crystal & space group & theory & remark & total magnetic moment [μB per formula unit] \\
\hline
HoBi2O4Cl & P4/mmm & SCAN+rVV10 & other calculations of this phase find no net moment & 4.0 \\
Mn$_3$In$_2$Cl$_8$ & C2/m & r²SCAN+U+rVV10 & - & 0.00 \\
LiPrO$_2$ & P2$_1$/c & r²SCAN+rVV10 & 4f moments left out & 0.00 \\
NOBr & Pnma & r²SCAN+D4 & - & 0.00 \\
HoCuS2 & Pnma & r²SCAN & 4f moments left out & 0.00 \\
Magnéli phase Ti$_8$O$_{15}$ & - & r²SCAN+U & - & 0.00 \\
Ta$_3$Co$_7$FeAl & P3m1 & r²SCAN & another spin order may be lower & 13.68 \\
Pd$_5$Sn$_7$ & C2 & r²SCAN & - & 0.00 \\
Tl$_5$Nb$_2$S$_4$Br$_9$ & Immm & r²SCAN+rVV10 & - & 0.00 \\
La$_2$HfN$_2$S$_2$ & I4$_1$/acd & r²SCAN & - & 0.00 \\
Co$_3$CuAl$_4$ & P3m1 & AM05+SOC & another spin order may be lower & 3.46 \\
Co$_2$Cu$_7$ & P$\bar{3}$1m & mBEEF & another spin order may be lower & 3.47 \\
ZnCN2 & I-42d & r²SCAN & - & 0.00 \\
CuHgAlSe$_3$ & C222$_1$ & r²SCAN+rVV10 & - & 0.00 \\
MnPd$_9$Al$_2$ & P4/mmm & r²SCAN & - & 4.40 \\
Ca$_9$La$_2$O$_9$ & I4/mmm & r²SCAN & - & 0.00 \\